Computed values

tetragonal Ca5OTe4 [I4/mmm] by PBE+D3 -> volume of the conventional unit cell 579.1 Å³, number of formula units Z 2
tetragonal HfTiNbN3 [I4mm] by DFT-PBEsol -> conventional cell volume 126.2 Å³, number of formula units Z 2